Ba2ZnAl4Si3 [P-4m2] by r²SCAN => NN Al–Si separation 2.62 Å, NN Zn–Al separation 2.62 Å, NN Ba–Zn separation 3.41 Å
Sr2CaSn8 [C2/m] by r²SCAN => shortest Sn–Sn distance 2.94 Å, NN Ca–Sn separation 3.15 Å, NN Sr–Sn separation 3.29 Å
In8Bi [I4/mmm] by r²SCAN => shortest In–In distance 3.10 Å, NN In–Bi separation 3.22 Å
SrGeF6 [R-3] by r²SCAN => NN Ge–F separation 1.80 Å, NN Sr–F separation 2.44 Å
Sc2Zn16Ge [R3m] by r²SCAN => shortest Zn–Zn distance 2.47 Å, NN Zn–Ge separation 2.53 Å, NN Sc–Ge separation 2.87 Å, NN Sc–Zn separation 3.01 Å
Eu3Mg5Ge5 [Pnma] by r²SCAN => shortest Ge–Ge distance 2.51 Å, NN Mg–Ge separation 2.67 Å, NN Eu–Ge separation 3.11 Å
Gd7Ti8O26 [P1] by r2SCAN+U => NN Ti–O separation 1.78 Å, NN Gd–O separation 2.14 Å
Ba2RhPtIn4 [Amm2] by r²SCAN => NN Rh–In separation 2.79 Å, NN Pt–In separation 2.81 Å, NN Ba–Rh separation 3.06 Å, NN Ba–Pt separation 3.16 Å
Sr2LuFeO6 [Fm-3m] by r2SCAN+U => NN Fe–O separation 1.85 Å, NN Lu–O separation 2.13 Å, NN Sr–O separation 2.82 Å
IrPSeS3 [C2/m] by r2SCAN+rVV10 => NN P–S separation 2.03 Å, NN P–Se separation 2.28 Å, NN Ir–S separation 2.38 Å
ordered RaBr0.5Cl1.5 [P-4m2] by r2SCAN+rVV10 => NN Ra–Cl separation 3.25 Å, NN Ra–Br separation 3.31 Å
Ni3Ir [Pnma] by r²SCAN => NN Ni–Ir separation 2.50 Å, shortest Ni–Ni distance 2.52 Å